WSiO5 in P4/n, no. 85 by r²SCAN+U => V/N 12 Å³ per atom
ZrCuSiAs-type LaZnAsO in P4/nmm, no. 129 by HSE06 => V/N 19 Å³ per atom
YNpBr6 in C2 by r²SCAN+rVV10 => V/N 36 Å³ per atom
ZrTi5AlAs2 in Amm2, no. 38 by r²SCAN => V/N 17 Å³ per atom
TaNb2O6 in P42/mnm, no. 136 by r²SCAN => V/N 12 Å³ per atom
RbKThCl6 in P-31c by r²SCAN+rVV10 => V/N 36 Å³ per atom
SrZn6 in Pnma, no. 62 by r²SCAN => V/N 17 Å³ per atom
Y2TaRu3 in Cmmm, no. 65 by r²SCAN => V/N 18 Å³ per atom
V3MoAl2C2 in P63/mmc, no. 194 by r²SCAN => V/N 12 Å³ per atom
Ba2Ga3Si in P6/mmm, no. 191 by PBEsol => V/N 27 Å³ per atom
In3GaAs2Sb2 in Cm, no. 8 by r²SCAN => V/N 30 Å³ per atom
HfNbMo2 in Fm-3m, no. 225 by SevenNet-0 (machine-learned potential) => V/N 18 Å³ per atom
Sr3CaZn2N3Cl3 in Cm, no. 8 by PET-MAD-S 1.6+D3(BJ) (machine-learned potential) => V/N 19 Å³ per atom
Pt9Si in P4/m by r²SCAN => V/N 15 Å³ per atom
Zr2TaNbGe2 in Immm, -1.5% biaxial strain in the (001) plane by HISS => V/N 18 Å³ per atom
HfV2WO10 in P4, no. 75 by HSE06 => V/N 13 Å³ per atom
InGa4N4Sb in R3m, no. 160 by r²SCAN => V/N 15 Å³ per atom
CaAs2P in P-1, no. 2 by r²SCAN => V/N 22 Å³ per atom
Li2Be2SiS5 in P1 by HSE06 => V/N 17 Å³ per atom
Na2MoCl6 in P-31m by r²SCAN => V/N 24 Å³ per atom
WNi3 in I4/mmm, no. 139 by HSE06 => V/N 11 Å³ per atom
Sc4Rh2ZnGa in R-3m, no. 166 by r²SCAN => V/N 18 Å³ per atom
Ba2HgO2At2 in C2/m, no. 12 by r²SCAN+rVV10 => V/N 30 Å³ per atom
B2PAs in P-4m2, no. 115, at p = 4 GPa by PET-OMat-S (machine-learned potential) => V/N 12 Å³ per atom
Cd3ZnTe4 in Pmc21 by r²SCAN+rVV10 => V/N 33 Å³ per atom
WTiSe3Te in P3m1, no. 156 by r²SCAN+rVV10 => V/N 22 Å³ per atom
Zr3Co2Cu in P4/mmm, no. 123, (001)-plane biaxial strain: -0.5% by MACE-MPA-0 (machine-learned potential) => V/N 17 Å³ per atom
In2ZnSnN4 in Pm, no. 6 by PBEsol => V/N 14 Å³ per atom
Pt3Ag2 in C2/m, no. 12 by EAM (force field) => V/N 15 Å³ per atom
Sc4Pd7Ge6 in Im-3m by r²SCAN => V/N 17 Å³ per atom
Y2RuO5(O2) in P-1 by r²SCAN+rVV10 => V/N 12 Å³ per atom
Y3MgN in R-3c by r²SCAN => V/N 23 Å³ per atom